DFT results

Q: What does M06 give for NbBiO4 (Cmc21)?
A: The median of the energy distribution of optical transitions is 8.021 eV.

Task: estimate the r²SCAN result for MoTi2P2 (P4/mbm).
Answer: unscreened Drude ħω_p 4.45 eV, smallest eigenvalue of the unscreened plasma frequency tensor 4.35 eV, lowest plasmon energy 21.09 eV, plasmonic figure of merit −ε′/ε″ at 633 nm 0.19, solar absorptance of an opaque sample 39 % and visible transmittance T_vis at a film thickness of 10 nm 26 %

Q: What does r²SCAN give for YAu4Sn2 (R-3m)?
A: The volume per atom is 22 Å^3/atom.

Task: estimate the r²SCAN result for WCu6SiS8 (P63mc) (remark: without LO-TO splitting).
Answer: ω_max(Γ) 512 1/cm

Task: estimate the linear response in r2SCAN result for Zr7N6H2 (R-3m).
Answer: electron-phonon coupling constant 0.69

Task: estimate the HSE result for an Ag_Pt center (next to 4 Mg and 8 Pt) in Pt3Mg (Cmmm) (2.78% Ag).
Answer: mean density of states in a window of roughly ±0.4 eV centred on E_F 0.502 states/eV per atom

Q: What does r²SCAN give for InAu2Mg3Ca2 (Cm)?
A: The unscreened Drude ħω_p is 4.41 eV, the smallest eigenvalue of the unscreened plasma frequency tensor is 3.51 eV, the lowest plasmon energy is 10.40 eV, the plasmonic figure of merit −ε′/ε″ at 633 nm is 0.36, the solar absorptance of an opaque sample is 32 % and the visible transmittance T_vis at a film thickness of 10 nm is 27 %.

Task: estimate the r²SCAN result for cordierite (Al4Mg2Si5O18).
Answer: density 2.50 g/cm³, energy above the convex hull of competing phases 0 meV/atom and cohesive energy per atom 6.32 eV atom⁻¹
When it is measured, the density is 2.513 g/cm³ (cordierite, X-ray diffraction).